ordered Mg0.25Zn0.75Se0.75Te0.25 (Pmm2, no. 25) by HISS -> unit-cell volume (8 atoms) 199.7 Å³